Cs3(AsF6)F in P4/mbm by HSE06 hybrid DFT => calculated Eg (direct) 1.91 eV
orthorhombic Ga2 Ge1 Na2 S6 in Fdd2, on the r2SCAN structure by mBJ => calculated Eg (direct) 4.08 eV [observed: band gap 3.29 eV (orthorhombic)]